| Compound | Symmetry | Functional | Bulk modulus K [GPa] |
|---|---|---|---|
| BiAgTi4 | Cmmm | r²SCAN | 105 |
| ZrCrSe4 | P2/m | r2SCAN+rVV10 | 40 |